Calculated properties

SrRh$_2$Sb$_2$ [P3$_2$21, no. 154] was studied in DFT-PBEsol, where its volume of the conventional unit cell equals 359.1 Å³, its number of formula units Z equals 3 and its volume per atom equals 23.94 Å³. Within DFT-r2SCAN, SrNiCu$_2$ [R3m, no. 160] is found to have a volume of the conventional unit cell (hexagonal axes, 12 atoms) of 228.7 Å³. BaCu$_2$GaGe [I-4m2, no. 119] was studied in DFT-r2SCAN, where its volume of the conventional unit cell equals 207.5 Å³ and its number of formula units Z equals 2. SiSTe [P2$_1$/c, no. 14] was studied in PET-OMAD-S+D3(BJ) (machine-learned potential), where its volume of the conventional unit cell equals 309.3 Å³, its number of formula units Z equals 4 and its volume per atom equals 25.77 Å³. Within r2SCAN+U, chlorothionite K$_2$Cu(SO$_4$)Cl$_2$ is found to have a volume of the conventional unit cell (Z = 4) of 769.2 Å³. NiB$_3$C [P2$_1$/c, no. 14] was studied in DFT-PBE, where its volume of the conventional unit cell (Z = 4) equals 156.6 Å³. Within PBE+D3, fcc Ca [Fm-3m, no. 225] is found to have a volume of the conventional unit cell (4 atoms) of 160.5 Å³ and a volume per atom of 40.13 Å³. Bi2Cl5F [I4/mmm] was studied in DFT-PBEsol, where its volume of the conventional unit cell equals 566.2 Å³ and its number of atoms in the cell equals 16. Within DFT-PBE, zinc-blende Si$_{0.5}$Ge$_{0.5}$ [F-43m, no. 216] is found to have a volume of the conventional unit cell (8 atoms) of 177.0 Å³ and a volume per atom of 22.12 Å³. Al$_2$Re$_2$O$_9$ [Cmc2$_1$, no. 36] was studied in DFT-r2SCAN, where its volume of the conventional unit cell equals 682.2 Å³, its number of formula units Z equals 4 and its volume per atom equals 13.12 Å³. Within DFT-r2SCAN, BaAuGaH4 [P63mc] is found to have a volume of the conventional unit cell (Z = 2) of 216.6 Å³. Within PET-OMat-S (machine-learned potential), Mg$_2$Hg$_2$ZnS$_5$ [R3m, no. 160] is found to have a volume of the conventional unit cell (hexagonal axes) of 719.3 Å³ and a number of formula units Z of 3.